Simulation summary

r2SCAN+rVV10 predicts that C$_4$H$_7$NO$_5$ in #19 has an energy above the hull (EAH) of 144 meV per atom, an atomisation energy per atom of 4.63 eV atom⁻¹ and a volumetric mass density of 1.83 g/cc.

DFT (r2SCAN) gives Sc4Zr3O12 in P-1 an energy above the hull (EAH) of 20 meV per atom, an atomisation energy per atom of 7.32 eV atom⁻¹ and a volumetric mass density of 4.81 g/cc.

r2SCAN+rVV10 predicts that VAt$_2$ in #164 has an energy above the hull (EAH) of 0.0 meV per atom, a volumetric mass density of 7.47 g/cc and a ΔH$_f$ (incl. SOC) of -0.437 eV atom⁻¹.

r2SCAN+U predicts that K$_4$CoMo$_4$O$_{15}$ in #2 has an energy above the hull (EAH) of 0.0 meV per atom and a volumetric mass density of 3.72 g/cc.

r2SCAN+rVV10 predicts that Ac2PbAt2 in R-3m has an energy above the hull (EAH) of 0.0 meV per atom, a volumetric mass density of 7.83 g/cc and a ΔH$_f$ (incl. SOC) of -1.161 eV atom⁻¹.

r2SCAN+U predicts that K$_4$CdNp$_3$O$_{12}$ in #229 has an energy above the hull (EAH) of 0.0 meV per atom and a volumetric mass density of 6.33 g/cc.

DFT (r2SCAN) predicts that Rb$_3$IrO$_4$ in #139 has an energy above the hull (EAH) of 0.0 meV per atom, an atomisation energy per atom of 3.95 eV atom⁻¹, a volumetric mass density of 5.36 g/cc and a ΔH$_f$ (incl. SOC) of -1.366 eV atom⁻¹.

r2SCAN+rVV10 predicts that K$_3$Pu$_3$TeS$_8$ in #166 has an energy above the hull (EAH) of 43 meV per atom, an atomisation energy per atom of 4.30 eV atom⁻¹, a volumetric mass density of 4.86 g/cc and a ΔH$_f$ (incl. SOC) of -1.553 eV atom⁻¹.

r2SCAN+rVV10 predicts that K$_3$Sm$_3$ThSe$_8$ in #166 (remark: 4f levels left out) has an energy above the hull (EAH) of 24 meV per atom, a volumetric mass density of 4.99 g/cc and a ΔH$_f$ (incl. SOC) of -2.011 eV atom⁻¹.

r2SCAN+rVV10 gives AlReCl8 in Cmcm an energy above the hull (EAH) of 29 meV per atom, an atomisation energy per atom of 3.45 eV atom⁻¹, a volumetric mass density of 3.20 g/cc and a ΔH$_f$ (incl. SOC) of -1.225 eV atom⁻¹.

r2SCAN+U predicts that Ag$_5$Cr$_2$F$_{12}$ in #12 has an energy above the hull (EAH) of 51 meV per atom and a volumetric mass density of 5.32 g/cc.

DFT (r2SCAN) gives Ba3Ca7 in C2/m an energy above the hull (EAH) of 31 meV per atom, an atomisation energy per atom of 2.04 eV atom⁻¹ and a volumetric mass density of 2.34 g/cc.

r2SCAN+rVV10 gives Tl$_2$SnGeI$_6$ in #99 an energy above the hull (EAH) of 90 meV per atom, an atomisation energy per atom of 2.55 eV atom⁻¹, a volumetric mass density of 5.15 g/cc and a ΔH$_f$ (incl. SOC) of -0.409 eV atom⁻¹.

r2SCAN+U predicts that Mn$_8$O$_{10}$Cl$_3$ in #1 has an energy above the hull (EAH) of 0.0 meV per atom and a volumetric mass density of 4.13 g/cc.

r2SCAN+U gives KZnPuBr$_6$ in #163 an energy above the hull (EAH) of 57 meV per atom and a volumetric mass density of 4.36 g/cc.

r2SCAN+rVV10 predicts that KAgBr$_4$ in #15 has an energy above the hull (EAH) of 53 meV per atom, an atomisation energy per atom of 2.46 eV atom⁻¹ and a volumetric mass density of 4.20 g/cc.

r2SCAN+rVV10 gives CmSCl in P21/c an energy above the hull (EAH) of 7 meV per atom, an atomisation energy per atom of 5.28 eV atom⁻¹, a volumetric mass density of 6.74 g/cc, a net magnetic moment of 0.00 μB per formula unit and a ΔH$_f$ (incl. SOC) of -2.408 eV atom⁻¹.

DFT (r2SCAN) gives KSF$_5$ in #62 an energy above the hull (EAH) of 0.0 meV per atom, an atomisation energy per atom of 3.30 eV atom⁻¹ and a volumetric mass density of 2.64 g/cc.

DFT (r2SCAN) predicts that NaCuRhF6 in P42nm has an energy above the hull (EAH) of 25 meV per atom, an atomisation energy per atom of 3.82 eV atom⁻¹ and a volumetric mass density of 4.62 g/cc.

DFT (r2SCAN) gives YBi$_2$O$_4$Cl in #123 an energy above the hull (EAH) of 0.0 meV per atom, an atomisation energy per atom of 4.90 eV atom⁻¹, a volumetric mass density of 7.52 g/cc and a ΔH$_f$ (incl. SOC) of -2.126 eV atom⁻¹.

DFT (r2SCAN) predicts that LiTlZnS$_2$ in #119 has an energy above the hull (EAH) of 36 meV per atom, an atomisation energy per atom of 3.15 eV atom⁻¹, a volumetric mass density of 5.46 g/cc and a ΔH$_f$ (incl. SOC) of -0.907 eV atom⁻¹.

DFT (r2SCAN) predicts that ZnSbF$_5$ in #15 has an energy above the hull (EAH) of 64 meV per atom, an atomisation energy per atom of 3.67 eV atom⁻¹, a volumetric mass density of 4.58 g/cc and a ΔH$_f$ (incl. SOC) of -2.457 eV atom⁻¹.

r2SCAN+U predicts that KCe$_2$Br$_7$ in #65 has an energy above the hull (EAH) of 70 meV per atom and a volumetric mass density of 3.67 g/cc.

r2SCAN+rVV10 predicts that Cs$_2$PoO$_3$ in #147 has an energy above the hull (EAH) of 0.0 meV per atom, an atomisation energy per atom of 3.56 eV atom⁻¹, a volumetric mass density of 5.60 g/cc and a ΔH$_f$ (incl. SOC) of -1.393 eV atom⁻¹.

r2SCAN+rVV10 predicts that C10H12Cl2CuN4O2 in P-1 has an energy above the hull (EAH) of 263 meV per atom, an atomisation energy per atom of 4.64 eV atom⁻¹ and a volumetric mass density of 1.83 g/cc.

r2SCAN+U gives Rb2CuCo3F12 in P-1 an energy above the hull (EAH) of 10 meV per atom and a volumetric mass density of 3.94 g/cc.

r2SCAN+U predicts that AgCu2TeO6 in C2/c has an energy above the hull (EAH) of 102 meV per atom, a volumetric mass density of 5.61 g/cc and a ΔH$_f$ (incl. SOC) of -0.737 eV atom⁻¹.

r2SCAN+U gives TlCrF4 in C2/c an energy above the hull (EAH) of 0.0 meV per atom, a volumetric mass density of 6.30 g/cc and a ΔH$_f$ (incl. SOC) of -2.694 eV atom⁻¹.

DFT (r2SCAN) predicts that Cs$_2$TeF$_6$ in #186 has an energy above the hull (EAH) of 0.0 meV per atom, an atomisation energy per atom of 3.65 eV atom⁻¹, a volumetric mass density of 4.39 g/cc and a ΔH$_f$ (incl. SOC) of -2.649 eV atom⁻¹.

r2SCAN+rVV10 gives TeSe$_2$ in #164 an energy above the hull (EAH) of 12 meV per atom, an atomisation energy per atom of 2.64 eV atom⁻¹, a volumetric mass density of 5.76 g/cc and a ΔH$_f$ (incl. SOC) of 0.009 eV atom⁻¹.

r2SCAN+rVV10 gives Cd$_3$PI$_2$Br in #6 an energy above the hull (EAH) of 32 meV per atom, an atomisation energy per atom of 2.26 eV atom⁻¹, a volumetric mass density of 4.89 g/cc and a ΔH$_f$ (incl. SOC) of -0.548 eV atom⁻¹.

DFT (r2SCAN) predicts that Ba$_2$PuO$_5$(OH) in #1 has an energy above the hull (EAH) of 25 meV per atom, an atomisation energy per atom of 5.26 eV atom⁻¹, a volumetric mass density of 6.36 g/cc and a ΔH$_f$ (incl. SOC) of -2.649 eV atom⁻¹.